DFT results

Task: estimate the a dielectric-dependent hybrid+SOC result for β-Al0.25Ga1.75O3/β-In0.25Ga1.75O3 on β-In0.25Ga1.75O3(−201) (remark: this method failed a lab check: barrier for holes).
Answer: band offset VBM(first layer) − VBM(second layer) -0.0708 eV

Task: estimate the a dielectric-dependent hybrid+SOC result for the SrHfO<sub>3</sub>/Ba<sub>0.5</sub>Pb<sub>0.5</sub>Hf<sub>0.75</sub>Ti<sub>0.25</sub>O<sub>3</sub> heterojunction, pseudomorphic on KNbO<sub>3</sub>(001).
Answer: band offset VBM(first layer) − VBM(second layer) -1.14 eV, theoretical bandgap of the first layer 6.32 eV and theoretical bandgap of the second layer 3.67 eV

Q: What does a dielectric-dependent hybrid+SOC give for the BiAlO<sub>3</sub>/Bi<sub>0.5</sub>La<sub>0.5</sub>AlO<sub>3</sub> heterojunction, pseudomorphic on BiAlO<sub>3</sub>(001)?
A: The band offset VBM(first layer) − VBM(second layer) is 0.550 eV, the theoretical bandgap of the first layer is 2.973 eV and the theoretical bandgap of the second layer is 4.160 eV.

Task: estimate the a dielectric-dependent hybrid+SOC result for the PbSn0.25Zr0.75O3/LaLu0.75In0.25O3 heterojunction, pseudomorphic on PbSn0.25Zr0.75O3(001).
Answer: band offset VBM(first layer) − VBM(second layer) 0.350 eV, theoretical bandgap of the first layer 3.600 eV and theoretical bandgap of the second layer 6.040 eV